Calculations on holes in Bi2(SO4)3 [R-3] with HSE06+SOC (remark: The holes are so heavy that they may hop rather than move in bands, which the calculation assumes) yield a thermoelectric power (TEP) at 600 K with doping of 1e+18 per cubic centimetre of 814 μV K⁻¹, a thermoelectric power (TEP) at 600 K with doping of 1e+19 per cubic centimetre of 615 μV K⁻¹, a thermoelectric power (TEP) at 600 K with doping of 1e+20 per cubic centimetre of 416 μV K⁻¹ and a thermoelectric power (TEP) at 600 K with doping of 1e+21 per cubic centimetre of 214 μV K⁻¹. With r²SCAN+SOC, we obtain for conduction electrons in K2P2Pd [Cmcm] (remark: The undoped crystal's own electrons and holes change the coefficient by 10 μV/K or more up to 10¹⁹ per cm³ at 900 K, and the second set's often at heavier doping and lower temperature too. Those values hang on the gap, and on giving electrons and holes the same relaxation time. r2SCAN usually makes a gap too narrow. HSE06 gives these bands a gap of 1.77 eV) a thermoelectric power (TEP) at 600 K with doping of 1e+18 per cubic centimetre of -769 μV K⁻¹, a thermoelectric power (TEP) at 600 K with doping of 1e+19 per cubic centimetre of -572 μV K⁻¹, a thermoelectric power (TEP) at 600 K with doping of 1e+20 per cubic centimetre of -374 μV K⁻¹ and a thermoelectric power (TEP) at 600 K with doping of 1e+21 per cubic centimetre of -182 μV K⁻¹. With HSE06+SOC, we obtain for electrons in GaSbO4 [Cmmm] a thermoelectric power (TEP) at 600 K with doping of 1e+18 per cubic centimetre of -409 μV K⁻¹, a thermoelectric power (TEP) at 600 K with doping of 1e+19 per cubic centimetre of -218 μV K⁻¹ and a thermoelectric power (TEP) at 600 K with doping of 1e+20 per cubic centimetre of -72 μV K⁻¹. Calculations on conduction electrons in CuP10 [P-1] with HSE06+SOC yield a thermoelectric power (TEP) at 600 K with doping of 1e+18 per cubic centimetre of -620 μV K⁻¹, a thermoelectric power (TEP) at 600 K with doping of 1e+19 per cubic centimetre of -422 μV K⁻¹, a thermoelectric power (TEP) at 600 K with doping of 1e+20 per cubic centimetre of -228 μV K⁻¹ and a thermoelectric power (TEP) at 600 K with doping of 1e+21 per cubic centimetre of -61 μV K⁻¹.